AgCu3S5 (R3m)
functional: r2SCAN+rVV10
unit-cell volume (hexagonal axes): 482.0 Å³
number of atoms in the cell: 27